r2SCAN+SOC run on L12 Ni3Cr finished: net moment per formula unit = 2.25 μB
r2SCAN run on Au3YO6 (C2/c) finished: total magnetic moment = 0.00 μB per formula unit
r2SCAN+rVV10 run on CrPtO2 (R-3m) (remark: not the ground state) finished: total magnetic moment per formula unit = 2.93 μB
r2SCAN run on K13MgPO4Te6 (R-3m) finished: net moment per formula unit = 0.00 μB
r2SCAN run on CoRh (Fd-3m) (remark: another spin order may be lower) finished: net magnetic moment = 2.51 μB per formula unit
r2SCAN run on Sn2PbRh3 (P-62m) finished: total magnetic moment = 0.00 μB per formula unit
r2SCAN run on Ta2Ti3C5 (C2/m) finished: magnetic moment per formula unit = 0.00 μB
rMS-RPBEl run on MnV2S4Se2 (P3m1) (remark: another spin order may be lower) finished: net magnetisation = 4.08 μB per formula unit
PBE run on Cr4TaHf (P63/mmc) finished: magnetic moment = 0.00 μB per formula unit
GAM run on ZnCo4Cr3 (R-3m) (remark: another spin order may be lower) finished: net magnetic moment = 8.18 μB per formula unit
r2SCAN run on AlMgLi2 (Fm-3m) finished: net magnetisation = 0.00 μB per formula unit
r2SCAN run on Ta2SrSi4O14 (Amm2) finished: net moment = 0.00 μB/formula unit
r2SCAN run on Cs2TeCl2F4 (C2/c) finished: total spin moment = 0.00 μB per formula unit
r2SCAN+D4 run on Sb6O5Cl8 (P1) finished: net magnetic moment = 0.00 μB per formula unit
r2SCAN run on Rh5CoTa2 (Pbam) finished: net moment = 0.00 μB/formula unit
LAK run on MnLaSi2 (Cmcm) (remark: other calculations of this phase find no net moment) finished: total magnetic moment = 3.31 μB per formula unit